DFT results

Formula, Symmetry, Functional, Result
C₁₈H₁₀Br₂N₂O₄, P2₁/c, r2SCAN+rVV10, mean Bader charge (C) 0.30 e; mean Bader charge (H) 0.20 e; mean Bader charge (O) -1.18 e; mean Bader charge (N) -1.29 e; mean Bader charge (Br) -0.02 e
La₂BiCuSe₅, Cmc2₁, r2SCAN+rVV10, mean Bader charge (La) 1.83 e; mean Bader charge (Bi) 1.14 e; mean Bader charge (Cu) 0.35 e; mean Bader charge (Se) -1.03 e
Sc₈Co₂Al, C2/m, r²SCAN, mean Bader charge (Sc) 1.13 e; mean Bader charge (Co) -3.20 e; mean Bader charge (Al) -2.61 e
BaAg₂CuF₆, P2₁/c, r2SCAN+U, mean Bader charge (Ag) 0.76 e; mean Bader charge (Ba) 1.71 e; mean Bader charge (Cu) 1.43 e; mean Bader charge (F) -0.78 e
Mg₁₅Co, P-6m2, r²SCAN, mean Bader charge (Co) -4.61 e
Mn2TeSe3, Pm, r2SCAN+rVV10, mean Bader charge (Mn) 1.07 e; mean Bader charge (Te) -0.24 e; mean Bader charge (Se) -0.63 e
Sc₁₁Ag₄In₉, Cmmm, r²SCAN, mean Bader charge (Sc) 1.42 e; mean Bader charge (Ag) -1.46 e; mean Bader charge (In) -1.08 e
Er₂V₂O₇, Fd-3m, r2SCAN+U, mean Bader charge (Er) 2.23 e; mean Bader charge (V) 2.26 e; mean Bader charge (O) -1.28 e